Simulation summary

monoclinic Na₂UTe₂O₁₀ (#12) by r²SCAN → isochoric heat capacity (50 K) 54 J/(mol K), isochoric heat capacity (100 K) 135 J/(mol K), isochoric heat capacity (200 K) 234 J/(mol K), isochoric heat capacity (298 K) 285 J/(mol K), isochoric heat capacity (600 K) 345 J/(mol K), isochoric heat capacity (1000 K) 363 J/(mol K)
ScCo3B2 (P6/mmm) by PBEsol+DMFT → electronic heat capacity coefficient γ 8.274 mJ/(mol K²)
amorphous Ge27Si24Se26Te23 by r²SCAN+rVV10 (remark: a learned potential made the glass) → vibrational entropy at 300 K 4.45 k_B per atom, zero-point energy 33.3 meV/atom
tetragonal Sc₃CoIn₂ (#123) by PBEsol+DMFT → electronic heat capacity coefficient γ 15.030 mJ/(mol K²)
tetragonal Y₃Te₄ (#139) by r²SCAN+rVV10 → energy above hull 44 meV/atom, cohesive energy 4.93 eV/atom, states at Fermi level 0.29 per eV per atom, unenhanced Sommerfeld coefficient 4.76 mJ/(mol K²), density 5.70 g/cm³, formation energy with spin-orbit coupling -1.629 eV/atom
InGa2SbAs2 (Cm) by r²SCAN → lowest optical phonon at the zone centre (negative if imaginary) 58.43 cm⁻¹, mean linear thermal expansion coefficient at 300 K 6.026 10⁻⁶/K, mean Grüneisen parameter at 300 K 0.737, heat capacity at constant pressure at 300 K 142.08 J/(mol K), entropy at 298.15 K 219.12 J/(mol K)
Ca3Al2O6 (I4/mmm) by r²SCAN → isochoric heat capacity (50 K) 20 J/(mol K), isochoric heat capacity (100 K) 76 J/(mol K), isochoric heat capacity (200 K) 161 J/(mol K), isochoric heat capacity (298 K) 206 J/(mol K), isochoric heat capacity (600 K) 253 J/(mol K), isochoric heat capacity (1000 K) 266 J/(mol K); vs lab value: Ca3Al2O6 (Pa-3): heat capacity = 202 J/(mol K) (powder, 298 K, adiabatic calorimetry)
BaLa3Ga4 (Pmmn) by r²SCAN+rVV10, harmonic → ratio of the lowest phonon gap's upper edge to its lower (1 if there is no gap) by r2SCAN 1.14, zero-point energy by r2SCAN 18.8 meV per atom, vibrational entropy at 298 K by r2SCAN 362.4 J/(mol K)
rhombohedral Mg₄Pt₅Sb₄ (#160) by r²SCAN → energy above hull 73 meV/atom, cohesive energy 4.19 eV/atom, states at Fermi level 0.37 per eV per atom, unenhanced Sommerfeld coefficient 11.4 mJ/(mol K²), density 10.06 g/cm³, formation energy with spin-orbit coupling -0.659 eV/atom
Mo₇₀Co₃₀ metallic glass by r²SCAN (remark: a learned potential made the glass; some cells are partly ordered) → vibrational entropy at 300 K 3.97 k_B per atom, zero-point energy 31.5 meV/atom
Ti (Fmmm) by r²SCAN → energy above hull 81 meV/atom, cohesive energy 4.61 eV/atom, states at Fermi level 1.12 per eV per atom, unenhanced Sommerfeld coefficient 2.63 mJ/(mol K²), density 4.51 g/cm³; vs lab value: Ti (P63/mmc): cohesive energy = 470 kJ/mol, or 4.87 eV per atom (heat of atomisation), Sommerfeld coefficient = 3.4 mJ/(mol K²) (low-temperature calorimetry); Ti (hex, P63/mmc): density = 4.51 g/cm³
orthorhombic LaCu₂Sb₂ (#63) by r²SCAN → energy above hull 53 meV/atom, cohesive energy 3.98 eV/atom, states at Fermi level 0.25 per eV per atom, unenhanced Sommerfeld coefficient 3.00 mJ/(mol K²), density 7.54 g/cm³, formation energy with spin-orbit coupling -0.615 eV/atom
hexagonal HoIrIn (#189) by r²SCAN (remark: 4f levels left out) → energy above hull 0.0 meV/atom, states at Fermi level 0.59 per eV per atom, unenhanced Sommerfeld coefficient 4.17 mJ/(mol K²), density 12.5 g/cm³, formation energy with spin-orbit coupling -0.839 eV/atom
orthorhombic CaV₄O₁₀ (#25) by r²SCAN+U → vibrational entropy (50 K) 18 J/(mol K), vibrational entropy (100 K) 66 J/(mol K), vibrational entropy (200 K) 176 J/(mol K), vibrational entropy (298 K) 273 J/(mol K), vibrational entropy (600 K) 489 J/(mol K), vibrational entropy (1000 K) 668 J/(mol K)
C15 HfNi2 (Fd-3m) by r²SCAN → isochoric heat capacity (50 K) 23.1 J/(mol K), isochoric heat capacity (100 K) 47.4 J/(mol K), isochoric heat capacity (200 K) 65.4 J/(mol K), isochoric heat capacity (298 K) 70.2 J/(mol K), isochoric heat capacity (600 K) 73.5 J/(mol K), isochoric heat capacity (1000 K) 74.4 J/(mol K)
Mg2Cu3Ge (P63/mmc) by r²SCAN → energy above hull 0.0 meV/atom, cohesive energy 3.38 eV/atom, states at Fermi level 0.21 per eV per atom, unenhanced Sommerfeld coefficient 2.88 mJ/(mol K²), density 5.96 g/cm³
AgAu6Ga2 (Amm2) by r²SCAN → energy above hull 85 meV/atom, cohesive energy 3.28 eV/atom, states at Fermi level 0.28 per eV per atom, unenhanced Sommerfeld coefficient 6.03 mJ/(mol K²), density 15.09 g/cm³, formation energy with spin-orbit coupling -0.046 eV/atom
tetragonal Ti₃CN₂ (#139) by PET-OMAD-S (machine-learned potential) → lowest optical phonon at the zone centre (negative if imaginary) 230.4 cm⁻¹, mean linear thermal expansion coefficient at 300 K 6.285 10⁻⁶/K, mean Grüneisen parameter at 300 K 1.635, heat capacity at constant pressure at 300 K 106.50 J/(mol K), entropy at 298.15 K 83.04 J/(mol K)
monoclinic CoFe (#12), under biaxial strain of +3% in the (001) plane, other dimensions fixed by PBEsol+DMFT → electronic heat capacity coefficient γ 19.126 mJ/(mol K²)
Ru2CoNi2Al5 (P4/mmm), (110) surface, 6.2 Å film by PBEsol+DMFT → electronic heat capacity coefficient γ 19.33 mJ/(mol K²)
cubic GaAs₂ (#205) by PET-OMAD-S (machine-learned potential) → lowest optical phonon at the zone centre (negative if imaginary) 68.95 cm⁻¹, mean linear thermal expansion coefficient at 300 K 14.83 10⁻⁶/K, mean Grüneisen parameter at 300 K 1.492, heat capacity at constant pressure at 300 K 73.17 J/(mol K), entropy at 298.15 K 113.76 J/(mol K)
Zr3Al2N (P4132) by r²SCAN → energy above hull 55 meV/atom, cohesive energy 5.81 eV/atom, states at Fermi level 0.45 per eV per atom, unenhanced Sommerfeld coefficient 6.42 mJ/(mol K²), density 5.64 g/cm³
rhombohedral In₂Sb₃ (#166) by r²SCAN+rVV10 → energy above hull 108 meV/atom, cohesive energy 2.79 eV/atom, states at Fermi level 0.38 per eV per atom, unenhanced Sommerfeld coefficient 4.50 mJ/(mol K²), density 6.89 g/cm³, formation energy with spin-orbit coupling -0.052 eV/atom
rhombohedral SrNbF₆ (#166) by r²SCAN → vibrational entropy (50 K) 42.4 J/(mol K), vibrational entropy (100 K) 101.6 J/(mol K), vibrational entropy (200 K) 194.4 J/(mol K), vibrational entropy (298 K) 260.8 J/(mol K), vibrational entropy (600 K) 390.4 J/(mol K), vibrational entropy (1000 K) 490.4 J/(mol K)
rhombohedral RuCo₂Ni₂ (#166), (0001) plane strained biaxially by +1.6% by PBEsol+DMFT → electronic heat capacity coefficient γ 64.90 mJ/(mol K²)
orthorhombic YRuSn₂ (#63) by r²SCAN → energy above hull 0.0 meV/atom, cohesive energy 4.79 eV/atom, states at Fermi level 0.38 per eV per atom, unenhanced Sommerfeld coefficient 3.56 mJ/(mol K²), density 8.20 g/cm³, formation energy with spin-orbit coupling -0.559 eV/atom
orthorhombic Ca₂LaRh (#63) by r²SCAN → energy above hull 0.0 meV/atom, cohesive energy 3.79 eV/atom, states at Fermi level 0.49 per eV per atom, unenhanced Sommerfeld coefficient 4.64 mJ/(mol K²), density 4.18 g/cm³
YCr6Si6 (Amm2) by r²SCAN → energy above hull 110 meV/atom, cohesive energy 4.33 eV/atom, states at Fermi level 0.42 per eV per atom, unenhanced Sommerfeld coefficient 12.9 mJ/(mol K²), density 5.15 g/cm³
tetragonal CdNbPt₂ (#123) by PBEsol+DMFT → electronic heat capacity coefficient γ 4.092 mJ/(mol K²)
tugarinovite (MoO₂) by r²SCAN → energy above hull 0.0 meV/atom, cohesive energy 5.88 eV/atom, states at Fermi level 0.16 per eV per atom, unenhanced Sommerfeld coefficient 1.14 mJ/(mol K²), density 6.47 g/cm³; vs lab value: cohesive energy = 6 eV per atom (heat of atomization of crystalline solid), density = 6.47 g/cm³ (distorted rutile)
cubic CaPt₄Sn₁₂ (#204) by r²SCAN → energy above hull 34 meV/atom, cohesive energy 4.15 eV/atom, states at Fermi level 0.46 per eV per atom, unenhanced Sommerfeld coefficient 18.5 mJ/(mol K²), density 8.79 g/cm³, formation energy with spin-orbit coupling -0.378 eV/atom
PbAcAg2F8 (P-1) by r²SCAN → energy above hull 74 meV/atom, cohesive energy 4.22 eV/atom, states at Fermi level 0.70 per eV per atom, unenhanced Sommerfeld coefficient 19.8 mJ/(mol K²), density 6.73 g/cm³, formation energy with spin-orbit coupling -2.593 eV/atom